| formula | symmetry | case | theory | remark | result |
|---|---|---|---|---|---|
| tetragonal HfRh₄Zn₂Ga | P4/mmm | - | r2SCAN | - | Ga 4s PDOS per atom integrated over occupied states 1.2; barycentre of the filled part of the Ga 4s band referenced to the Fermi energy -7.44 eV; Ga 4p PDOS per atom integrated over occupied states 2.4; barycentre of the filled part of the Ga 4p band referenced to the Fermi energy -3.87 eV |
| monoclinic AgZnPO₄ | P2₁/c | mobile holes (h⁺) | HSE06 + spin-orbit coupling | - | 300 K Seebeck coefficient when doped to 1e+18 carriers per cubic centimeter 744 μV/K; 300 K Seebeck coefficient when doped to 1e+19 carriers per cubic centimeter 546 μV/K; 300 K Seebeck coefficient when doped to 1e+20 carriers per cubic centimeter 348 μV/K; 300 K Seebeck coefficient when doped to 1e+21 carriers per cubic centimeter 159 μV/K |
| K3NiH5 | P4/mbm | - | r2SCAN | - | d_NN(Ni–H) 1.52 Å; d_NN(K–H) 2.65 Å |
| amorphous 88.9SiO₂–11.1P₂O₅ (mol%) | - | - | r2SCAN+rVV10 | a learned potential made the glass | Cahill minimum lattice thermal conductivity at 300 K 0.99 W/(m K); high-temperature amorphous limit of thermal conductivity (Cahill–Pohl) 1.1 W/(m K); v_L 5.37 km/s; transverse acoustic velocity 3.31 km/s |
| monoclinic Sc₂RuSi₂ | C2/m | - | r2SCAN | - | rms Fermi velocity 0.21 ×10⁶ m/s; electron–phonon coupling-weighted log-average phonon energy ħω_log 22 meV; Allen–Dynes root-mean-square phonon frequency ω_2 27 meV; Eliashberg function moment 2∫ω α²F(ω) dω 300 meV²; median phonon energy weighted by α²F(ω)/ω 21 meV; maximum phonon energy 54 meV |
| monoclinic La₂PdAu | P2₁/m | - | r2SCAN | metallic, and in good metals electrons carry most of the heat | Pugh's ductility index (B/G) 5.76; longitudinal elastic wave velocity (v_l) 3.08 km/s; transverse elastic wave velocity v_t 1.16 km/s; average sound velocity 1.31 km/s; T_D 131 K; minimum lattice thermal conductivity 0.34 W/(m K) |
| rhombohedral Zr₅Ga₂C₃ | R3̄m | - | r2SCAN | - | elastic constant C11 311 GPa; elastic constant C12 77.6 GPa; elastic constant C13 75.2 GPa; elastic constant C33 249 GPa; elastic constant C44 96.7 GPa; elastic constant C14 0.5 GPa |
| Ho3Pd2Ga9 | Immm | - | r2SCAN | - | real part of the relative permittivity at 633 nm 0.69; Im(ε) at 633 nm 36 |
| tetragonal Sr₂MgAu₄Sn₃ | P4̄m2 | - | r2SCAN | - | ΔH_f -0.64 eV/atom |
| Sr2Nb2O7 | C2/m | - | r2SCAN | - | strontium phonon band centre 147 cm⁻¹; niobium phonon band centre 267 cm⁻¹; oxygen phonon band centre 409 cm⁻¹ |
| orthorhombic K₂OsCOBr₅ | Pnma | - | r2SCAN+rVV10 | - | E(VB) − E(VB−1) in the spin channel of the valence-band maximum 0.00 eV |
| trigonal AgC₂N₃ | P3₁21 | - | r2SCAN+rVV10 | - | average second-order on-site IFC of Ag atoms 112 N/m; average second-order on-site IFC of C atoms 945 N/m; average second-order on-site IFC of N atoms 645 N/m |
| tetragonal Ta₃VCr₈ | P4̄m2 | - | PBEsol | - | ΔH_f -0.07 eV/atom |
| monoclinic C₁₂H₂₂CaO₁₄ | C2 | mobile holes (h⁺) | HSE06 + spin-orbit coupling | - | maximum PF/τ at 300 K 6.3 ×10¹⁰ W/(m K² s); maximum PF/τ at 600 K 8.5 ×10¹⁰ W/(m K² s); maximum PF/τ at 900 K 12 ×10¹⁰ W/(m K² s) |
| orthorhombic Cr₂O₅ | P2₁2₁2₁ | - | r2SCAN+U | - | elastic constant C44 45.2 GPa; elastic constant C55 59.5 GPa; elastic constant C66 48.3 GPa |
| SrY2Si3O10 | P-1 | Zr on Y's site, site 2i at 0.34 0.24 0.69 | DD-RSH-CAM | - | (+/0) charge transition level above the VBM 6.80 eV; (+/0) charge transition level below the CBM 2.05 eV; (2-/3-) charge transition level above the VBM 8.80 eV; (2-/3-) charge transition level below the CBM 0.05 eV |